DFT results

RbKHfTaON3 (space group Pbca) / DFT-r2SCAN / formation energy -1.58 eV/atom
Ag₃LaS₃ (space group R-3) / r²SCAN+SOC / undoped Seebeck coefficient with scattering by density of states (900 K) -891 μV/K